Simulation summary

| formula | method | remark | electronic dielectric constant εel | static dielectric constant |
|---|---|---|---|---|
| non-crystalline Ge0.23Sb0.11Se0.42S0.24 | r2SCAN+rVV10 | a learned potential made the glass | 6.20 | 9.91 |
| non-crystalline Sn0.47Zn0.4In0.13O1.54 | r2SCAN+rVV10 | a learned potential made the glass | 4.28 | 15.1 |
| amorphous Al47Si35Ba18 oxide | r2SCAN+rVV10 | a learned potential made the glass | 2.53 | 7.82 |
| non-crystalline SiAlOxNy (Si:Al = 95:5, O:N = 76:24) | r2SCAN+rVV10 | a learned potential made the glass | 2.59 | 4.96 |
| amorphous Zn73Si27 oxide | r2SCAN+rVV10 | a learned potential made the glass | 3.27 | 9.68 |
| amorphous Ge50Si11Se39 | r2SCAN+rVV10 | a learned potential made the glass | 12.0 | 19.1 |
| amorphous B64N29H7 at 3.092 g/cm³ | r2SCAN+rVV10 | a learned potential made the glass; the glass is under strong stress | 9.74 | 14.8 |
| non-crystalline SiMgOxNy (Si:Mg = 82:18, O:N = 85:15) | r2SCAN+rVV10 | a learned potential made the glass; the cells have voids | 2.50 | 5.79 |
| non-crystalline Al0.6B0.4O1.5 | r2SCAN+rVV10 | a learned potential made the glass | 2.53 | 6.34 |
| non-crystalline Zn0.66In0.29Si0.05O1.195 | r2SCAN+rVV10 | a learned potential made the glass | 4.28 | 14.0 |
| non-crystalline Si–N–H (54 at.% Si, 25 at.% N and 21 at.% H, 2.555 g/cc) | r2SCAN+rVV10 | a learned potential made the glass | 9.89 | 13.4 |
| non-crystalline Ti0.51Bi0.49O1.755 | r2SCAN+rVV10 | a learned potential made the glass | 5.45 | 35.1 |